## I4MnV [P2/m, #10]
HSE06 results
max. abs. magnetic moment per Mn atom (within atomic spheres): 4.62 μ_B
max. abs. magnetic moment per V atom (within atomic spheres): 2.70 μ_B

## C6H10Br2Cl2CuN8 [P21/c]
HSE06 results
max. abs. magnetic moment per Cu atom (within atomic spheres): 0.65 μ_B